1. Ta2GaSb3 in P-4m2: DFT (r2SCAN) average QTAIM atomic volume of Ta 16.4 Å^3, average QTAIM atomic volume of Ga 16.1 Å^3, average QTAIM atomic volume of Sb 24.4 Å^3
2. YScO2Te in P2_1/m, No. 11, at 600 K: DFT (r2SCAN) κ_ph 3.2 W/(m K), lattice thermal conductivity κ_l in the absence of isotopic disorder 3.2 W/(m K), lattice thermal conductivity of a polycrystal with 100 nm grains 2.6 W/(m K), phonon thermal diffusivity 1.5 mm²/s, ρc_v 2.11 MJ/(m³ K), specific-heat-weighted anharmonic phonon linewidth in percent of frequency 3.7
3. YMg2Al2 in I4/mmm, No. 139: DFT (r2SCAN) mean imaginary part of the interband dielectric function from 800 to 2500 nm 36
4. CeVO4F in C2/m: DFT (r2SCAN) electric field gradient V_zz at F 3.49 ×10²¹ V/m², fluorine electric field gradient (EFG) asymmetry parameter 0.20
5. SrBeAs2 in Fmm2, No. 42: DFT (r2SCAN) volume per atom 21.1 Å^3/atom
6. ordered NaAuSe0.5S0.5 in Amm2, No. 38: r²SCAN with spin–orbit coupling r2SCAN+SOC band gap 2.16 eV
7. τ-boride Ta2Ni21B6, Cu in dilute solid solution: DFT (r2SCAN) (remark: it replaces Ni) solution energy at the solubility limit -0.02 eV, solute misfit volume 1.0 Å³ per solute atom
8. C4H3IN2 in Pnma, No. 62: ωB97X (remark: doubtful: the cells may differ in a second way, such as a distortion that only some of them made, so their differences needn't come from the stated change) calculated bandgap energy 8.63 eV
9. K6CdTe4 in P6_3mc, No. 186: r²SCAN+rVV10 average electron effective mass 0.32 m0
10. TiOs in R-3m, No. 166: DFT (PBEsol) K_0 270 GPa
11. BaZr(BO3)2 in R-3, F on O's site, in the growth that favours it most: r²SCAN with HSE06 band edges defect formation energy of the +1 charge state for E_F at the valence band edge -2.61 eV, defect formation energy of the 0 charge state for E_F at the valence band edge 2.60 eV, defect formation energy of the -1 charge state for E_F at the valence band edge 6.89 eV
12. Ca2Mg3Pt2Ga in Cm, No. 8: DFT (r2SCAN) interband ε_2 at 3 eV 7.4, interband ε_2 at 5 eV 3.4
13. Mg2IrAu in I4/mmm, No. 139: DFT (r2SCAN) interband ε_2 at 3 eV 9.8, interband ε_2 at 5 eV 4.0
14. Ba2Ag3In2 in Cmcm, No. 63: DFT (r2SCAN) bare Drude plasma energy 3.16 eV, lowest principal unscreened plasma frequency 2.81 eV, lowest plasmon frequency 8.76 eV, −Re(ε)/Im(ε) at a wavelength of 633 nm 0.14, percentage of solar radiation absorbed by an opaque slab 42 %, visible light transmission (VLT) through a 10 nm film 27 %
15. Sc2Au4ZnSn in R-3m, No. 166: DFT (r2SCAN) C11 164 GPa, C12 104 GPa, C13 82.8 GPa, C33 159 GPa, C44 21.8 GPa, C14 -20.6 GPa
16. strontium oxyorthosilicate in I4/mcm, No. 140: DFT (r2SCAN) K_0 95 GPa
17. Fe2RhGe in F-43m: DFT (r2SCAN) DOS at the Fermi level 0.56 per eV per atom
18. PbCu2SiS4 in P3_221, No. 154: DFT (r2SCAN) G 26.8 GPa, Young's modulus 70.1 GPa, Poisson's ratio σ 0.31, crystallographic density D_x 5.09 g/cc, K 60.2 GPa, universal anisotropy factor A_U 0.18; vs expt.: PbCu2SiS4 (α, trigonal): density 5.0664 g/cm³ (calculated from X-ray cell)
19. RbK2Cu3Sb2 in R-3m, No. 166: r²SCAN+rVV10 shifted to the HSE06 gap calculated offset of the absorption onset above the band gap 0.02 eV, direct absorption onset at α = 10 μm⁻¹ 2.21 eV, direct-transition absorption coefficient α(589 nm) 5.2 per μm, theoretical maximum power conversion efficiency of a 0.5 μm thick solar cell from direct absorption 25.9 %
20. YCu4Al in Cmmm, No. 65: DFT (r2SCAN) a-axis plasma energy 5.3 eV, b-axis plasma energy 6.3 eV, c-axis plasma frequency 6.5 eV
21. YOF in Pnma: PET-OMAD-S (machine-learned potential) modulus of rigidity (Hill average) 48.29 GPa, Hill Young's modulus E_H 124.1 GPa, Hill-averaged Poisson ratio 0.285, longitudinal wave speed c_L in a polycrystal 5.605 km/s, polycrystalline transverse sound velocity 3.075 km/s, Debye temperature (elastic) 429.4 K
22. Zr6MnGa2 in P-62m, No. 189: r²SCAN with spin–orbit coupling anisotropy constant K 0.049 MJ/m³
23. CuZnGaSe3 in Cm, No. 8: hybrid DFT (HSE06) calculated minimum vertical gap between the valence and conduction bands 1.25 eV
24. Rb2CdSnTe4 in I-42m, No. 121: r²SCAN+rVV10 volume per atom 35.9 Å^3/atom
25. AgSnSiSe4 in I-4: r²SCAN+rVV10 DOS(E_F) (with SOC) 0.47 per eV per atom
26. TiMn4Al3 in P4/mmm, No. 123: DFT (r2SCAN) (remark: metallic, and in good metals electrons carry most of the heat) B/G ratio 2.37, longitudinal elastic wave velocity (v_l) 5.28 km/s, transverse wave speed c_T 2.74 km/s, average sound velocity 3.07 km/s, Debye temperature θ_D 377 K, κ_L,min 1.0 W/(m K)
27. Ni2HfO5 in P2_1/c, No. 14: r²SCAN+U volume per atom 10.7 Å^3/atom
28. TaNi2Te2 in Pnma, No. 62, 2D sheet, 1 layer: r²SCAN+rVV10 cleavage energy E_cl 0.37 J/m2
29. MgZn2Ga2 in I4/mmm, No. 139: DFT (r2SCAN) Drude plasma frequency 7.36 eV, r.m.s. Fermi speed 12.4 ×10⁵ m/s, ρλ 11.9 ×10⁻¹⁶ Ω m², ħω_p,min 5.43 eV, highest plasma frequency ω_p in any direction 8.15 eV, resistivity–mean free path product along the best axis 9.83 ×10⁻¹⁶ Ω m²
30. RbTaP2O8 in C2/m, No. 12, +1.5% uniaxial strain along [001], other dimensions held: AM05 (remark: doubtful) hole effective mass (harmonic mean over directions) 3.666 m0
31. BaSi2O5 in Pnma, holes: HSE06 with spin–orbit coupling Seebeck coefficient α for a doping density of 1e+18/cm³ at 300 K 752 uV/K, Seebeck coefficient α for a doping density of 1e+19/cm³ at 300 K 553 uV/K, Seebeck coefficient α for a doping density of 1e+20/cm³ at 300 K 357 uV/K, Seebeck coefficient α for a doping density of 1e+21/cm³ at 300 K 174 uV/K
32. BiRhI6 in C2, No. 5, -2.25% uniaxial strain along [100], other dimensions held: rVV10 lowest Γ-point phonon frequency excluding acoustic modes (imaginary reported as negative) 22.11 cm⁻¹